Computed values

Compound  Symmetry  Functional  Bulk modulus B0 [GPa]
tetragonal MnCoIr₄Al₂  P4/mmm  DFT-r2SCAN  244
trigonal AlSiP  P3m1  r2SCAN+rVV10  93
orthorhombic Sc₃NbN₄  Cmmm  DFT-r2SCAN  243
trigonal Ta₃W₁₂MoN₂₄  P3̄1m  DFT-PBEsol  273